Simulation summary

PBE0 gives As on Si's site in alpha-quartz SiO2 [P3221] a metastable ε(0/+) − Ev of 4.84 eV and a metastable ε(-/0) − Ev of 4.72 eV. r2SCAN gives Li on Ga's site next to Li on Ga's site in wurtzite GaN [P63mc] (remark: the host may rearrange around Li_Ga–Li_Ga(-1)) a metastable ε(2-/-) − Ev of 0.83 eV. HSE06 predicts that the Sr-Sr pair (SrHf–SrHf) in monoclinic hafnium oxide has a metastable ε(4-/3-) − Ev of 1.80 eV and a metastable Ec − ε(4-/3-) of 3.89 eV. r2SCAN gives Si on Ga's site next to a vacancy of O in β-Ga2O3 [C2/m] (remark: Si_Ga–v_O(+3) has rearranged away from the named sites) a metastable ε(2+/3+) − Ev of 2.95 eV. HSE06 gives P on Si's site next to a vacancy of Si in beta-Si3N4 [P63/m] (remark: P_Si–v_Si(-5) may not be converged; P_Si–v_Si can rearrange into a lower defect) a metastable ε(5-/4-) − Ev of 4.99 eV and a metastable Ec − ε(5-/4-) of 0.79 eV. HSE06 predicts that S on O's site in wurtzite ZnO [P63mc] (remark: the host may rearrange around S_O(+2)) has a metastable ε(+/2+) − Ev of 0.19 eV and a metastable Ec − ε(+/2+) of 2.34 eV. r2SCAN gives the P-O pair (P_{C}–O_{i}) in 4H-silicon carbide [P6_3mc] a metastable ε(-/0) − Ev of 0.62 eV. HSE06 gives the Si-Si pair (SiAl–SiAl) in cubic aluminum arsenide a metastable ε(+/2+) − Ev of 1.74 eV, a metastable Ec − ε(+/2+) of 0.35 eV, a metastable ε(0/+) − Ev of 1.65 eV and a metastable Ec − ε(0/+) of 0.45 eV.